compound & space group & functional & largest longitudinal piezoelectric stress constant [C/m2] & highest longitudinal piezoelectric charge constant d [pC/N] & max. shear d coefficient [pC/N] & hydrostatic piezoelectric strain coefficient (magnitude) [pC/N] & highest longitudinal piezoelectric coefficient g [mV m/N] & max. coupling kt² [%] \\
\hline
PdGeS & Pca2$_{1}$ & r2SCAN meta-GGA & 0.40 & 2.9 & 5.2 & 0.9 & 10.5 & 0.3 \\
r-BN & R3m & r2SCAN+rVV10 and r2SCAN & 0.37 & 3.3 & 3.2 & 3.2 & 117 & 1.5 \\
Na$_{3}$Y(CO$_{3}$)$_{3}$ & Ama2 & r2SCAN meta-GGA & 0.30 & 3.6 & 8.1 & 0.8 & 64.4 & 1.3 \\
ZrGeTe$_{3}$Se & Cmc2$_{1}$ & r2SCAN+rVV10 and r2SCAN & 0.31 & 9.2 & 16.8 & 10.2 & 86.9 & 1.8 \\
monoclinic BiKP2S6 & P21, No. 4 & r2SCAN meta-GGA & 1.08 & 77.4 & 86.3 & 53.6 & 354 & 31.9 \\
CoW$_{2}$Cl$_{10}$ & Cc & r2SCAN+U+rVV10 and HSE06 & 0.01 & 0.3 & 0.6 & 0.4 & 4.8 & 0.0 \\
Sr6Ni5O15 & R32 & r2SCAN+U and HSE06 & 0.13 & 1.1 & 3.4 & 0.0 & 9.3 & 0.1 \\
RuAsP & Pmn2$_{1}$ & r2SCAN meta-GGA & 0.14 & 0.6 & 1.2 & 0.6 & 2.1 & 0.0 \\
LaWBO$_{6}$ & P2$_{1}$ & r2SCAN meta-GGA & 1.58 & 15.3 & 18.3 & 5.2 & 109 & 11.7 \\
Zn$_{3}$CoAl$_{8}$O$_{16}$ & P$\bar{4}$m2 & r2SCAN+U and HSE06 & 0.01 & 0.0 & 0.1 & 0.0 & 0.7 & 0.0 \\
NaSiBO$_{4}$ & P6$_{3}$ & r2SCAN meta-GGA & 0.50 & 3.0 & 3.0 & 1.8 & 49.3 & 2.3 \\